Task: estimate the r²SCAN+rVV10 with HSE06 band edges result for the tetragonal germanium dioxide (110)/β-SiB3(010) interface.
Answer: ΔEv (GeO2 relative to SiB3) -2.44 eV and ΔEc (GeO2 relative to SiB3) -0.880 eV

Task: estimate the r²SCAN result for Ba2AuIn3Al4 (P-4m2).
Answer: Im ε_inter at ħω = 0.5 eV 63, Im ε_inter at ħω = 0.75 eV 30, Im ε_inter at ħω = 1 eV 21, Im ε_inter at ħω = 1.25 eV 16, Im ε_inter at ħω = 1.5 eV 20 and Im ε_inter at ħω = 2 eV 27

Task: estimate the r²SCAN + SOC result for hole transport in ordered Sr0.5Ca0.5O (R-3m).
Answer: Seebeck coefficient (1e+18 cm⁻³ doping, 900 K) 862 μV K⁻¹, Seebeck coefficient (1e+19 cm⁻³ doping, 900 K) 664 μV K⁻¹, Seebeck coefficient (1e+20 cm⁻³ doping, 900 K) 466 μV K⁻¹ and Seebeck coefficient (1e+21 cm⁻³ doping, 900 K) 275 μV K⁻¹

Q: What does r²SCAN+rVV10 give for the (100) face of YCoSn (Pnma) (3.6 Å film)?
A: The VBM depth below vacuum is 3.5 eV.

Q: What does r²SCAN+rVV10 give for NiCu2Al (F-43m)?
A: The density of states N(E) averaged over approximately EF ± 0.2 eV is 0.380 states/eV per atom and the ⟨vF⟩ is 8.481 10⁵ m/s.

Task: estimate the r²SCAN result for K2Cd2TeO6 (C2/m).
Answer: EFG Vzz (Te) 2.07 ×10²¹ V/m² and asymmetry parameter of the electric field gradient at Te 0.56

Task: estimate the r²SCAN with HSE06 band edges result for interstitial H in Bi2(SeO3)3 (P21/c) (in the growth that favours it most).
Answer: formation energy at the VBM for charge state +1 -1.62 eV, formation energy at the VBM for charge state 0 1.76 eV and formation energy at the VBM for charge state -1 4.33 eV

Task: estimate the r²SCAN result for half-Heusler ErNiSb (F-43m).
Answer: Fröhlich coupling constant α for electrons 0.211, electron polaron binding energy 5.1 meV, dimensionless Fröhlich hole–phonon coupling constant 0.127, hole-polaron binding energy Eb 3.0 meV, m* (hole polaron) 0.33 m0 and mean polar LO phonon energy 24 meV